{"compound": "Hf4CS", "space_group": "R3m", "method": "DFT-r2SCAN", "formation energy [eV/atom]": -0.97}
{"compound": "K₃Be₂F₇", "space_group": "C222₁, No. 20", "method": "r2SCAN+rVV10", "ρ [g/cm³]": 2.51, "energy relative to competing phases [meV/atom]": 44, "cohesion energy [eV/atom]": 4.73}
{"compound": "B₂AsSb", "space_group": "P4̄m2, No. 115", "method": "PBE0", "calculated bandgap energy [eV]": 2.11}
{"compound": "AgPH₂Se₂", "space_group": "C2/m, No. 12", "method": "DFT-r2SCAN", "electron band mass [mₑ]": 0.51}
{"compound": "HfTa₃Te₂", "space_group": "P4mm, No. 99", "method": "r2SCAN+rVV10", "formation energy [eV/atom]": -0.38}
{"compound": "TiS", "space_group": "P-6m2", "method": "PW91", "remark": "doubtful", "density of states N(E) averaged over approximately E_F ± 0.2 eV [states/eV per atom]": 0.218}
{"compound": "InAl₃Sb₄", "space_group": "P4̄3m, No. 215", "method": "HSE06@PBE", "calculated bandgap energy [eV]": 1.45}
{"compound": "Na₂B₃N₃Se", "space_group": "P321, No. 150", "method": "r2SCAN+rVV10", "ρ [g/cm³]": 2.53, "cohesion energy [eV/atom]": 5.52}